First-principles data

| compound | theory | result |
|---|---|---|
| TiN(001) on LiF(110) (rock salt structure) | r²SCAN+rVV10 | spacing 2.11 Å |
| W(110) on GaN(10−10) (wurtzite structure) | r²SCAN+rVV10 | spacing 2.07 Å |
| Ag(111) on MgTiO3(10−14) (ilmenite structure) | r²SCAN+rVV10 | spacing 1.98 Å |
| Ni(111)/tetragonal zirconia-structured ZrO<sub>2</sub>(001) | r²SCAN+rVV10 | spacing 1.68 Å |
| Ta(110)/MoO<sub>2</sub>(100) | r²SCAN+rVV10 | spacing 1.53 Å |
| Ag(111)/NbN(110) | r²SCAN+rVV10 | spacing 2.38 Å |
| Ir(111)/LaInO<sub>3</sub>(001) | r²SCAN+rVV10 | spacing 1.74 Å |
| Sn(100)/YVO<sub>4</sub>(110) | r²SCAN+rVV10 | spacing 2.45 Å |
| Ru(0001)/corundum-structured Al<sub>2</sub>O<sub>3</sub>(0001) | r²SCAN+rVV10 | spacing 2.27 Å |
| Au(001) on MgCO3(10−14) (calcite structure) | r²SCAN+rVV10 | spacing 2.59 Å |
| Co(0001)/baddeleyite-structured ZrO<sub>2</sub>(001) | r²SCAN+rVV10 | spacing 1.45 Å |
| monolayer MoS2 on TaN(100) | r²SCAN+rVV10 | spacing 2.668 Å; work function of the contact 3.139 eV; change of vacuum level on adding the sheet 1.419 eV |
| Pt(001) on Sr-ended SrZrO3(101) (orthorhombic perovskite structure) | r²SCAN+rVV10 | spacing 2.39 Å |
| CuAu(101)/HfSiO<sub>4</sub>(101) | r²SCAN+rVV10 | spacing 2.30 Å |
| Al(111)/4H-structured SiC(10−10) | r²SCAN+rVV10 | spacing 1.76 Å |
| CuAu(101) on AlF3(10−10) (rhombohedral trifluoride structure) | r²SCAN+rVV10 | spacing 2.33 Å |